Calculated properties

Q: What does r2SCAN+rVV10 give for Pm-3m ScPt(110) on F-43m SiGe(110) (remark: this method failed a lab check: work of separation)?
A: The work of separation is 2.69 J/m².

Q: What does r2SCAN+rVV10 give for F-43m BN(110) on Fm-3m NaH(100)?
A: The work of separation is 0.729 J/m², the shortest distance across is 1.22 Å and the interface dipole is 1.65 eV.

Task: estimate the r2SCAN+rVV10 result for I-42m Cu2CdSnTe4 (001) grown on Ibam SiS2 (010).
Answer: work of separation 0.17 J/m², shortest distance across 2.36 Å and interface dipole 0.60 eV

Q: What does r2SCAN+rVV10 give for Fm-3m ScAs (100) grown on P-3m1 Cs2PtC2 (10-10) (remark: this method failed a lab check: work of separation)?
A: The work of separation is 0.38 J/m².